crystal; space group; system; method; result
C6H20N2O8P2; P21/c, #14; -; r2SCAN+rVV10; "O 2p orbital occupancy per atom 5.0; occupied O 2p band centre relative to the VBM -2.69 eV; N 2p orbital occupancy per atom 3.9; occupied N 2p band centre relative to the VBM -6.31 eV"
CdCl2-type cobaltous chloride; -; 2D sheet, 1-layer-thick film; HSE06; magnetization M 1.00 μB per atom